Crystal  Space group  Method  Remark  Result
TiInNi2O6  R3, #146  SCAN  another spin order may be lower  total spin moment 3.0 μB per formula unit
Na3AlTe3  P2_1/c, #14  r2SCAN  -  magnetic moment 0.00 μB/formula unit
TiMoSi2  P4/nmm  r2SCAN  -  magnetic moment 0.00 μB per formula unit
AgInGeSe4  I-4, #82  r2SCAN+rVV10  -  total magnetic moment per formula unit 0.00 μB
CsRb3Ni2O4  Amm2, #38  HSE06  another spin order may be lower  net magnetic moment 4.0 μB per formula unit
UCuSb2  P4/nmm, #129  r2SCAN  another spin order may be lower  magnetic moment 2.59 μB/formula unit
ScCrTaO7  P2_1, #4  r2SCAN+rVV10  -  net moment 0.00 μB per formula unit
perovskite CaPbO3  -  PBE0  -  magnetic moment per formula unit 0.00 μB
Li2ZnO2  I-4, #82  HSE06  -  magnetic moment 0.00 μB per formula unit
BaCaSn  Pnma, #62  r2SCAN  -  net magnetic moment 0.00 μB/formula unit
MgAg5  P-3m1  PBE  -  net magnetic moment 0.00 μB per formula unit
MgRh2Cd  Fm-3m, #225  PBEsol  -  net moment 0.00 μB per formula unit
TiCoB  P-62m, #189  PBEsol  -  net moment 0.00 μB/formula unit
Na3TbTl4  R3m, #160  r2SCAN  4f moments left out  magnetic moment 0.00 μB/formula unit
RaYS2  R-3m, #166  r2SCAN  -  magnetic moment 0.00 μB/formula unit
Ca5Rh14B10  Fmmm  r2SCAN  -  net moment 0.00 μB/formula unit
MgMo2N3  R-3m, #166  r2SCAN  -  net magnetic moment 0.00 μB/formula unit
KVH3  Pm-3m, #221  r2SCAN  -  magnetic moment per formula unit 0.00 μB
Fe3MnPt3Ni  P2/m, #10  PBEsol  another spin order may be lower  magnetic moment 13.61 μB/formula unit
Rh5Ni3  I-4m2, #119  r2SCAN-L  another spin order may be lower  net magnetic moment per formula unit 4.40 μB
Pt3Ni2Cu  P4/mmm, #123  MS0  -  magnetic moment 2.93 μB/formula unit
Nb6As2S7  Cm, #8  r2SCAN  -  net moment per formula unit 0.00 μB
Rb3KCr2F12  P-4m2, #115  PBE+U  another spin order may be lower  net magnetic moment 4.00 μB per formula unit
Hf3Zr3Mo4N6S8Br4F2  P3, #143  r2SCAN  -  total spin moment 0.00 μB/formula unit